{"compound": "MgCd2Zn3O6 (magnesium cadmium zinc oxide)", "space_group": "#5", "method": "GGA-PBE", "unit cell volume (24 atoms) [Å³]": 327.9, "volume per atom [Å³]": 13.66}
{"compound": "silver thiogallate", "space_group": "#166", "method": "PET-OMat-S (machine-learned potential)", "unit cell volume (hexagonal axes, 12 atoms) [Å³]": 253.9}
{"compound": "ordered Sn0.25Ge0.625Si0.125", "space_group": "#156", "method": "PET-OMat-S (machine-learned potential)", "unit cell volume [Å³]": 212.3, "number of atoms in the cell": 8}
{"compound": "ordered TiSe0.5S1.5", "space_group": "#156", "method": "r2SCAN+rVV10", "unit cell volume [Å³]": 119.8, "number of atoms in the cell": 6, "volume per atom [Å³]": 19.97}
{"compound": "intermetallic HfNi4Ga3", "space_group": "#123", "method": "r²SCAN", "unit cell volume [Å³]": 102.8, "number of formula units Z": 1}
{"compound": "intermetallic Nb2PtAl3", "space_group": "#166", "method": "MACE-MPA-0 (machine-learned potential)", "unit cell volume (hexagonal axes, 18 atoms) [Å³]": 282.9}
{"compound": "Si2BAs", "space_group": "I-42d", "method": "r²SCAN", "unit cell volume [Å³]": 259.7, "number of atoms in the cell": 16}
{"compound": "La3BiSe6 (lanthanum bismuth selenide)", "space_group": "#36", "method": "r2SCAN+rVV10", "unit cell volume (Z = 4) [Å³]": 1222, "volume per atom [Å³]": 30.54}
{"compound": "HgMg5S4Se2", "space_group": "Cm", "method": "r²SCAN", "unit cell volume [Å³]": 584.2, "number of atoms in the cell": 24}
{"compound": "ordered BiTe0.5Se2.5", "space_group": "#166", "method": "r2SCAN+rVV10", "unit cell volume (hexagonal axes, 24 atoms) [Å³]": 679.9, "volume per atom [Å³]": 28.33}
{"compound": "intermetallic Sc3Pt2Ag3", "space_group": "#189", "method": "GGA-PBEsol", "unit cell volume (8 atoms) [Å³]": 146.5, "volume per atom [Å³]": 18.31}
{"compound": "ZnMg5Se4Te2", "space_group": "#156", "method": "GGA-PBEsol", "unit cell volume (Z = 1) [Å³]": 332.4}
{"compound": "zinc tin nitride", "space_group": "#160", "method": "SevenNet-l3i5 (machine-learned potential)", "unit cell volume (hexagonal axes) [Å³]": 169.4, "number of formula units Z": 3}
{"compound": "intermetallic NbW5V2", "space_group": "#139", "method": "r2SCAN+SOC", "unit cell volume [Å³]": 246.8, "number of atoms in the cell": 16}
{"compound": "MgZn2CdS3Se", "space_group": "Cm", "method": "GGA-PBEsol", "unit cell volume [Å³]": 352.9, "number of formula units Z": 2}
{"compound": "intermetallic NbNi2", "space_group": "#71", "method": "GGA-PBEsol", "unit cell volume [Å³]": 75.74, "number of formula units Z": 2, "volume per atom [Å³]": 12.62}